We ran DFT (r2SCAN) on KCu2NbS4 (Ama2) (remark: signs depend on the cell's orientation) and found that its electronic part of the linear electro-optic coefficient r51 is -1.24 pm/V, its electronic part of the linear electro-optic coefficient r42 is 1.08 pm/V, its electronic part of the linear electro-optic coefficient r13 is -1.49 pm/V, its electronic part of the linear electro-optic coefficient r23 is 1.39 pm/V and its electronic part of the linear electro-optic coefficient r33 is 0.31 pm/V.

We ran r2SCAN and r2SCAN+rVV10 on Cd2SeS (P-4m2) (remark: signs depend on the cell's orientation) and found that its electronic part of the linear electro-optic coefficient r51 is -2.48 pm/V and its electronic part of the linear electro-optic coefficient r13 is -2.46 pm/V.

When WMo2Te6 (P3m1) is calculated with r2SCAN and r2SCAN+rVV10 (remark: signs depend on the cell's orientation), the electronic part of the linear electro-optic coefficient r33 is 0.31 pm/V, the electronic part of the linear electro-optic coefficient r22 is 0.09 pm/V, the electronic part of the linear electro-optic coefficient r51 is -0.04 pm/V and the electronic part of the linear electro-optic coefficient r13 is -0.01 pm/V.

When La3AgSiS7 (P63) is calculated with DFT (r2SCAN) (remark: signs depend on the cell's orientation), the electronic part of the linear electro-optic coefficient r33 is -0.07 pm/V, the electronic part of the linear electro-optic coefficient r51 is -0.23 pm/V, the electronic part of the linear electro-optic coefficient r13 is -0.22 pm/V and the electronic part of the linear electro-optic coefficient r41 is 0.00 pm/V.

When Ba4Sb2O (I4mm) is calculated with r2SCAN and r2SCAN+rVV10 (remark: signs depend on the cell's orientation), the electronic part of the linear electro-optic coefficient r33 is -2.72 pm/V, the electronic part of the linear electro-optic coefficient r51 is 1.07 pm/V and the electronic part of the linear electro-optic coefficient r13 is 1.01 pm/V.

When InPSeS3 (P1) is calculated with r2SCAN and r2SCAN+rVV10 (remark: signs depend on the cell's orientation), the electronic part of the linear electro-optic coefficient r52 is 3.20 pm/V, the electronic part of the linear electro-optic coefficient r41 is 3.29 pm/V, the electronic part of the linear electro-optic coefficient r63 is 3.39 pm/V, the electronic part of the linear electro-optic coefficient r13 is 3.42 pm/V, the electronic part of the linear electro-optic coefficient r23 is -3.36 pm/V and the electronic part of the linear electro-optic coefficient r51 is 3.26 pm/V.

We ran r2SCAN and r2SCAN+rVV10 on Cu3NbTe3S (R3m) (remark: signs depend on the cell's orientation) and found that its electronic part of the linear electro-optic coefficient r22 is -1.98 pm/V, its electronic part of the linear electro-optic coefficient r33 is 0.73 pm/V, its electronic part of the linear electro-optic coefficient r51 is -0.38 pm/V and its electronic part of the linear electro-optic coefficient r13 is -0.34 pm/V.

When ZnSiAsP (I212121) is calculated with DFT (r2SCAN) (remark: signs depend on the cell's orientation), the electronic part of the linear electro-optic coefficient r63 is 2.64 pm/V, the electronic part of the linear electro-optic coefficient r41 is 2.59 pm/V and the electronic part of the linear electro-optic coefficient r52 is 2.59 pm/V.